DFT results

Q: What does r²SCAN+rVV10 give for a-Si0.58Y0.37Al0.05O0.82N0.65 (remark: a learned potential made the glass)?
A: The density is 3.90 g/cm³.

Q: What does r²SCAN give for TlCd2AuS4 [I4/m]?
A: The density is 6.59 g/cm³, the energy above competing phases is 96 meV/atom and the cohesive energy is 2.87 eV/atom.

Task: estimate the r²SCAN result for SrGaS3 [P2_1/c, no. 14].
Answer: density 3.57 g/cm³, energy above competing phases 64 meV/atom and cohesive energy 4.09 eV/atom

Task: estimate the GGA-PBEsol result for α-SnO [P4/nmm].
Answer: density 6.51 g/cm³, energy above competing phases -25 meV/atom and states at Fermi level 0.05 per eV per atom
Experimentally, it has a density of 6.45 g/cm³ (given as specific gravity).

Q: What does r²SCAN give for a-Fe52Co23P25 (at.%) (remark: a learned potential made the glass)?
A: The density is 7.305 g/cm³, the mean coordination is 12.13, the mean bond length is 2.533 Å and the formation energy is -0.173 eV/atom.

Q: What does GGA-PBEsol give for MoSe2 [Pa-3]?
A: The density is 7.115 g/cm³, the mean distance to the nearest neighbour is 2.556 Å, the lattice constant a is 6.189 Å and the mean distance from the Mo site to its 6 nearest neighbours is 2.556 Å.
Measurements on MoSe2 (2H, P63/mmc) find a density of 6.9 g/cm³.

Q: What does r²SCAN give for Pd2AuAl2 [P4/mbm, no. 127] (remark: elastically unstable)?
A: The density is 10.1 g/cm³.

Task: estimate the r²SCAN+U result for IrVO3 [Pm].
Answer: density 9.07 g/cm³, energy above competing phases 77 meV/atom and states at Fermi level 0.28 per eV per atom

Task: estimate the r²SCAN result for amorphous W37Al24B21Hf18 (remark: a learned potential made the glass).
Answer: density 12.095 g/cm³, mean coordination 11.673, mean bond length 2.747 Å and formation energy -0.040 eV/atom

Task: estimate the r²SCAN result for a-Ni46Fe38B16 (at.%) (remark: a learned potential made the glass; some cells are partly ordered).
Answer: density 7.99 g/cm³

Task: estimate the r²SCAN result for CaMn2GeN4 [Pm].
Answer: density 5.15 g/cm³, energy above competing phases 123 meV/atom and cohesive energy 4.52 eV/atom

Q: What does r²SCAN+D3(BJ) give for Ti3S3Se2Te [P3m1]?
A: The density is 4.562 g/cm³, the mean distance to the nearest neighbour is 2.496 Å, the lattice constant a is 3.498 Å, the lattice constant c is 18.04 Å and the mean distance from the Ti site to its 6 nearest neighbours is 2.520 Å.

Q: What does r²SCAN give for SrCa5 [Cm]?
A: The density is 1.75 g/cm³.

Task: estimate the r²SCAN result for amorphous Ni50Mo32W18 (remark: a learned potential made the glass; some cells are partly ordered).
Answer: density 11.7 g/cm³

Task: estimate the r²SCAN result for Co2GaB [Amm2].
Answer: density 8.20 g/cm³, energy above competing phases 156 meV/atom, cohesive energy 4.70 eV/atom and states at Fermi level 0.32 per eV per atom

Q: What does r²SCAN give for Sr2ZrGeO6 [Ima2, no. 46]?
A: The density is 5.52 g/cm³, the energy above competing phases is 67 meV/atom and the cohesive energy is 6.01 eV/atom.

Task: estimate the r²SCAN result for CaMgAl [Imma, no. 74].
Answer: density 2.09 g/cm³, energy above competing phases 35 meV/atom, cohesive energy 2.68 eV/atom and states at Fermi level 0.55 per eV per atom

Q: What does r²SCAN+U give for Au5VO4 [P-1, no. 2]?
A: The density is 11.52 g/cm³ and the energy above competing phases is 47 meV/atom.

Task: estimate the r²SCAN result for InW2N5 [P2/m, no. 10].
Answer: density 7.30 g/cm³, energy above competing phases 105 meV/atom and cohesive energy 5.56 eV/atom

Q: What does r²SCAN+rVV10 give for amorphous Sn61Zn24Ga15 oxide (remark: a learned potential made the glass)?
A: The density is 6.224 g/cm³, the Young's modulus is 120.946 GPa, the mean coordination of the cations is 5.351, the mean bond length is 2.028 Å and the formation energy is -1.753 eV/atom.

Task: estimate the r²SCAN result for Cs2Ag3Bi2 [R-3m, no. 166].
Answer: density 5.16 g/cm³, energy above competing phases 225 meV/atom and states at Fermi level 1.03 per eV per atom

Q: What does GGA-PBEsol give for ReRuSi2 [Fm-3m]?
A: The density is 11.26 g/cm³ and the states at Fermi level is 0.52 per eV per atom.

Q: What does r²SCAN+U give for AgCu3V4O12 [R3, no. 146]?
A: The density is 5.92 g/cm³ and the states at Fermi level is 0.074 per eV per atom.

Task: estimate the r²SCAN result for ZrMnFe [Imma, no. 74].
Answer: density 7.29 g/cm³, energy above competing phases 53 meV/atom, cohesive energy 4.66 eV/atom and states at Fermi level 0.76 per eV per atom

Q: What does r²SCAN+rVV10 give for zincblende SnC?
A: The density is 6.80 g/cm³ and the cohesive energy is 4.87 eV/atom.

Q: What does r²SCAN give for Pd3Se2 [R32, no. 155]?
A: The density is 8.38 g/cm³, the energy above competing phases is 16 meV/atom, the cohesive energy is 3.78 eV/atom and the states at Fermi level is 0.37 per eV per atom.

Q: What does r²SCAN give for Mg2AlGe2P5 [P2_1, no. 4]?
A: The density is 2.86 g/cm³, the energy above competing phases is 12 meV/atom and the cohesive energy is 3.63 eV/atom.

Q: What does r²SCAN+rVV10 give for a-(Al2O3)0.81(Ta2O5)0.14(Nb2O5)0.05 (remark: a learned potential made the glass)?
A: The density is 4.337 g/cm³, the Young's modulus is 143.756 GPa, the mean coordination of the cations is 4.793, the mean bond length is 1.847 Å and the formation energy is -3.171 eV/atom.

Q: What does r²SCAN give for CdAs2 [Pna21]?
A: The density is 5.279 g/cm³, the mean distance to the nearest neighbour is 2.484 Å, the lattice constant a is 10.37 Å, the lattice constant b is 5.704 Å, the lattice constant c is 5.580 Å and the mean distance from the As site to its 2 nearest neighbours is 2.429 Å.
In experiments on CdAs2 (tetragonal, I4122), the density is 5.88 g/cm³.

Q: What does r²SCAN give for Ti3N [P6_3/mmc, no. 194]?
A: The density is 4.81 g/cm³, the cohesive energy is 5.73 eV/atom and the states at Fermi level is 0.909 per eV per atom.

Task: estimate the HSE result for Rb2SBr4 [I4/mmm, no. 139].
Answer: density 3.164 g/cm³, mean distance to the nearest neighbour 2.809 Å, lattice constant a 7.686 Å, lattice constant c 9.284 Å and mean distance from the S site to its 4 nearest neighbours 2.501 Å

Q: What does r²SCAN+rVV10 give for a-(SiO2)0.711(Al2O3)0.111(TiO2)0.178 (remark: a learned potential made the glass)?
A: The density is 2.55 g/cm³.